First-principles data

- Ba4Mg2AgAuSn4 (Imm2): HSE12s volume of the conventional unit cell (Z = 2) 811.9 Å³, volume per atom 33.83 Å³
- BiSc2AsO6 (R3m, No. 160): r²SCAN+D3(BJ) cell volume V (hexagonal axes, 30 atoms) 435.1 Å³
- CuRhTe (P4/nmm): r²SCAN+rVV10 cell volume 98.70 Å³, number of formula units Z 2
- Rb2AuCd (Cmcm): r²SCAN+rVV10 unit-cell volume 585.3 Å³, number of formula units Z 4
- PdTe2 (Pa-3): rVV10 cell volume 310.3 Å³, number of formula units Z 4, volume per atom 25.86 Å³
- CuPr2BaO5 (P4/mbm, No. 127): r²SCAN+U unit-cell volume 268.9 Å³, number of atoms in the cell 18
- Ti2NiB2H (Cmmm): GGA-PBE cell volume V 109.1 Å³, number of atoms in the cell 12, volume per atom 9.090 Å³
- Li2CaAg2P2 (R-3m): PET-OMat-S (machine-learned potential) volume of the conventional unit cell (hexagonal axes) 372.4 Å³, number of formula units Z 3
- Ti4TaMn (C2/m): PET-OMat-S (machine-learned potential) conventional cell volume 191.8 Å³, number of atoms in the cell 12, volume per atom 15.98 Å³
- C20H16Br2 (P-1, No. 2): r²SCAN+D3(BJ) (remark: doubtful: the cell isn't fully relaxed) unit cell volume (38 atoms) 389.9 Å³, volume per atom 10.26 Å³
- Al2GaAs3 (P3m1, No. 156): LDA cell volume V (Z = 2) 269.8 Å³
- AmBaCl6 (R-3, No. 148): r²SCAN+rVV10 conventional cell volume (hexagonal axes, Z = 3) 757.2 Å³